Computed values

r2SCAN shifted to the HSE06 gap predicts that KGe3TaO9 (P-6c2) has an ordinary-ray index of refraction at a wavelength of 589 nm of 1.72 and a refractive index for 589 nm light polarised parallel to the c-axis of 1.75.
r2SCAN shifted to the HSE06 gap gives Na2Pb2(CO3)3 (Amm2) a na(589 nm) of 1.84, a RI at 589 nm (along b) of 1.82 and a refractive index for 589 nm light polarised parallel to the c-axis of 1.74.
r2SCAN shifted to the HSE06 gap + SOC gives RbTl2CaCl5 (Immm) a na(589 nm) of 1.83, a RI at 589 nm (along b) of 1.82 and a refractive index for 589 nm light polarised parallel to the c-axis of 1.89.
r2SCAN shifted to the HSE06 gap predicts that Ca2GaAlO5 (Cmc2_1) has a na(589 nm) of 1.87, a RI at 589 nm (along b) of 1.86 and a refractive index for 589 nm light polarised parallel to the c-axis of 1.84.
r2SCAN+rVV10 shifted to the HSE06 gap predicts that BaCdAsI (R-3m) has an ordinary-ray index of refraction at a wavelength of 589 nm of 3.05 and a refractive index for 589 nm light polarised parallel to the c-axis of 2.88.
r2SCAN shifted to the HSE06 gap + SOC gives PbCdI2Br2 (C2/m) an index of refraction at 44° to the a-axis for a wavelength of 589 nm of 2.34, a RI at 589 nm (along b) of 2.40 and a n(589 nm) at 15° from c of 2.53.
r2SCAN shifted to the HSE06 gap predicts that ZnSeO4 (Cmcm) has a na(589 nm) of 1.84, a RI at 589 nm (along b) of 1.84 and a refractive index for 589 nm light polarised parallel to the c-axis of 1.86.
r2SCAN+rVV10 shifted to the HSE06 gap predicts that RbKCuCl4 (P2_1/m) has a n(589 nm) at 51° from c of 1.73, an index of refraction at 31° to the a-axis for a wavelength of 589 nm of 1.74 and a RI at 589 nm (along b) of 2.03.